Mg$_3$HgS$_4$ in Pmn2$_1$ was studied in DFT-r2SCAN, where its square root of the 1D mean-square displacement of Mg at 0 K equals 6.0 pm, its square root of the 1D mean-square displacement of Mg at 300 K equals 11.6 pm, its square root of the 1D mean-square displacement of S at 0 K equals 5.4 pm, its square root of the 1D mean-square displacement of S at 300 K equals 10.9 pm, its square root of the 1D mean-square displacement of Hg at 0 K equals 4.4 pm and its square root of the 1D mean-square displacement of Hg at 300 K equals 14.7 pm.